Computed values

We ran r²SCAN+rVV10 on melt-quenched amorphous Sn22.5Zn8.7Hf5.1O63.8 (remark: a learned potential made the glass) and found that its ε_∞ is 4.27 and its static dielectric constant (electronic + ionic) is 16.4.
We ran r²SCAN+DMFT at 600 K with a fixed double counting, paramagnetic on KSr5Ti4V2N12 [P4mm] (double counting: fixed, bands: r2scan, kelvin: 600) and found that its DMFT gap in the paramagnetic phase is 0.0 eV, its maximum persistent local moment μ_loc (one Cartesian component, paramagnetic DMFT) is 0.39 μ_B and its max. local √⟨m_z²⟩ (DMFT) is 1.65 μ_B.
When RbAg2PSeS3 [Cm] is calculated with r2SCAN, the atomic volume is 24.2 Å³/atom.
When ML PdSe2 in contact with VS2 is calculated with r²SCAN+rVV10, the rigid work of separation is 0.291 J/m2, the interface distance d is 3.113 Å, the work function Φ of the contact is 5.667 eV and the vacuum level with the sheet relative to that without it is -0.294 eV.
We ran r2SCAN on Ba6PtTi5O18 [P3m1] (at a temperature of 300 K) and found that its lattice thermal conductivity κ_L of an individual 100 nm crystallite along the a axis is 2.1 W/m·K, its intragranular κ_lat along the b axis (grain size 100 nm) is 2.1 W/m·K and its phonon thermal conductivity in the c direction inside one 100 nm grain is 1.7 W/m·K.
We ran r2SCAN on PdSiS [Pca21] and found that its effective electron mass in the c direction is 0.19 m_0, its electron effective mass m_e* along the a direction is 0.19 m_0 and its b-axis electron effective mass is 0.28 m_0.
We ran r2SCAN on NaCmTiO4 [P4/nmm] and found that its formation energy relative to the convex hull is 6 meV atom⁻¹, its crystal binding energy relative to isolated atoms is 6.14 eV per atom, its density is 7.08 g cm⁻³, its total magnetic moment is 0.00 μB per formula unit and its formation energy per atom including spin-orbit coupling is -3.140 eV per atom.
When Zr2TiSn [P4/mmm] is calculated with PBEsol, the DOS within ~0.4 eV of E_F is 1.229 states/eV per atom.
We ran HSE06+BSE on high-pressure hexagonal Li2CO3 and found that its binding energy of the first direct exciton is 2.784 eV and its refractive index at 589 nm including excitonic effects is 1.723. Experimentally, Li2CO3 (monoclinic, C2/c) has a refractive index of 1.43 (at 589 nm, lower of two listed values).
We ran HSE06 on chalcopyrite ZnSnP2 and found that its net magnetization is 0.00 μB/atom.
When free holes in ZnBeTe2 [Pmn21] is calculated with r²SCAN + spin-orbit coupling, the S at carrier concentration 1e+18 cm⁻³ and T = 600 K is 496 μV/K, the S at carrier concentration 1e+19 cm⁻³ and T = 600 K is 303 μV/K, the S at carrier concentration 1e+20 cm⁻³ and T = 600 K is 146 μV/K and the S at carrier concentration 1e+21 cm⁻³ and T = 600 K is 54 μV/K.
We ran r²SCAN+rVV10 on C15H14BrNO4 [P1] and found that its V_zz(N) is -9.86 ×10²¹ V/m², its N-site field-gradient asymmetry parameter is 0.05, its modulus of the nitrogen nuclear quadrupole coupling e²Qq/h is 4.87 MHz, its maximum nitrogen nuclear quadrupole resonance (NQR) frequency is 3.72 MHz, its V_zz(Br) is 72.3 ×10²¹ V/m² and its Br-site field-gradient asymmetry parameter is 0.04.